1. monoclinic TeSe3O12 (P2, monoclinic): CHGNet 0.3.0 (machine-learned potential) unit cell volume 190.6 Å³, number of formula units Z 1
2. Si2C (C2221): PET-MAD-S 1.6 (machine-learned potential) unit cell volume 295.1 Å³, number of atoms in the cell 24
3. beta-ZrNCl: optB88-vdW unit cell volume (hexagonal axes) 315.4 Å³, number of atoms in the cell 18
4. 2H-TaS2 (P63/mmc): rVV10 unit cell volume 118.9 Å³, number of formula units Z 2
5. rhombohedral KO3I (R3m): DFT-PBEsol unit cell volume (hexagonal axes) 255.4 Å³, number of atoms in the cell 15, volume per atom 17.02 Å³
6. tetragonal Y3ZrRh4 (P4/mmm, tetragonal): DFT-PBEsol unit cell volume 150.9 Å³, number of formula units Z 1
7. chalcopyrite CuGaS2: DFT (r2SCAN) unit cell volume 297.5 Å³, number of formula units Z 4, volume per atom 18.60 Å³
8. monoclinic Pb2Ge3 (C2/m, monoclinic): DFT-PBEsol unit cell volume (20 atoms) 590.4 Å³, volume per atom 29.52 Å³
9. orthorhombic YMg2Au (Cmcm, orthorhombic): DFT (r2SCAN) unit cell volume (Z = 4) 364.2 Å³
10. tetragonal BaAl2Cd2 (I4/mmm, tetragonal): rev-vdW-DF2 unit cell volume 262.8 Å³, number of atoms in the cell 10, volume per atom 26.28 Å³
11. tetragonal Y4ZrAl5 (P4/mmm, tetragonal): PET-OMat-S (machine-learned potential) unit cell volume 225.6 Å³, number of atoms in the cell 10
12. ReB3 (R-3m): PET-MAD-S 1.6 (machine-learned potential) unit cell volume (hexagonal axes, Z = 6) 214.6 Å³, volume per atom 8.943 Å³
13. monoclinic Ge2SiN4 (P21/m, monoclinic): DFT-PBEsol unit cell volume (Z = 2) 164.1 Å³, volume per atom 11.72 Å³
14. monoclinic Nb8B3C (C2/m, monoclinic): DFT-PBEsol unit cell volume 343.9 Å³, number of formula units Z 2
15. orthorhombic NbWV2Si4 (Pmm2, orthorhombic): DFT-PBEsol unit cell volume 111.9 Å³, number of atoms in the cell 8
16. trigonal Mg2In2Se3Te2 (P-3m1, trigonal): DFT (LDA) unit cell volume 241.9 Å³, number of formula units Z 1
17. SmBiW2O9 (Pnma): r2SCAN+D4 unit cell volume 730.1 Å³, number of atoms in the cell 52
18. Zn8Sc3Ti10Ta3O40 (Pm): DFT (r2SCAN) unit cell volume 762.2 Å³, number of atoms in the cell 64
19. Cs2SnCl2I2 (I4/mmm): DFT-PBEsol unit cell volume (14 atoms) 576.5 Å³
20. orthorhombic AlGe3N5 (Pmn21, orthorhombic): DFT (r2SCAN) unit cell volume (Z = 8) 848.2 Å³, volume per atom 11.78 Å³
21. tetragonal Ba3HfO5 (P4/mmm, tetragonal): DFT (r2SCAN) unit cell volume (9 atoms) 161.6 Å³, volume per atom 17.96 Å³
22. LBO (LiB3O5) (Pna21, orthorhombic): rVV10 unit cell volume 324.7 Å³, number of formula units Z 4
23. cubic SiI4 (P-43m, cubic): DFT (LDA) unit cell volume 202.7 Å³, number of atoms in the cell 5
24. cubic Zn3Al2Sn3As8 (I-43m, cubic): r2SCAN+rVV10 unit cell volume 1567 Å³, number of formula units Z 4, volume per atom 24.48 Å³
25. Tm4RhHg3 (Im-3m): DFT (r2SCAN) unit cell volume 363.4 Å³, number of formula units Z 2
26. In4As3Bi (P-43m): PBEsol+D3(BJ) unit cell volume 234.8 Å³, number of formula units Z 1
27. Cu2Sn (Fm-3m): PET-OMat-S (machine-learned potential) unit cell volume 222.1 Å³, number of atoms in the cell 12
28. cubic SrThIr4 (F-43m, cubic): DFT (r2SCAN) unit cell volume 451.9 Å³, number of atoms in the cell 24
29. tetragonal LuScCr4Si4 (P4/mmm, tetragonal): DFT (r2SCAN) unit cell volume (Z = 1) 159.6 Å³, volume per atom 15.96 Å³
30. rhombohedral GaAlSb2 (R3m, rhombohedral): PET-OMAD-S+D3(BJ) (machine-learned potential) unit cell volume (hexagonal axes) 334.3 Å³, number of formula units Z 3
31. IrPd3Cu4 (P4/mmm): r2SCAN+SOC unit cell volume (8 atoms) 105.5 Å³
32. Pb2SnNbO6 (P4/mmm): MACE-MPA-0 (machine-learned potential) unit cell volume 140.3 Å³, number of atoms in the cell 10, volume per atom 14.03 Å³